Calculated properties

We ran a learned potential, harmonic, at constant volume, without any electrons' part, on a structure that the potential relaxed and DFT didn't on RbKPdP2 [Cmcm] and found that its harmonic heat capacity at 298 K by a learned potential is 116.5 J/(mol K).

We ran a learned potential, harmonic, at constant volume, without any electrons' part, on a structure that the potential relaxed and DFT didn't on Cd13Mg4Sr7As16 [P-3m1, no. 164] (element: Cd) and found that its harmonic heat capacity at 298 K by a learned potential is 956 J/(mol K).

When Nb2HfO7 [C2/c, no. 15] is calculated with PET-MAD, harmonic, at constant volume, on a structure that the potential relaxed and DFT didn't, the harmonic heat capacity at 298 K by a learned potential is 191 J/(mol K).

We ran a learned potential, harmonic, at constant volume, on a structure that the potential relaxed and DFT didn't on Zr2TmTe3 [P-62m, no. 189] (element: Te) and found that its harmonic heat capacity at 298 K by a learned potential is 144.0 J/(mol K).